{"compound": "trigonal BaPbAu₂As₂", "space_group": "P-3m1, #164", "system": "+1.6% biaxial strain parallel to (11-20)", "method": "LAK", "electronic density of states near the Fermi level (within about 0.2 eV) [states/eV per atom]": 0.151}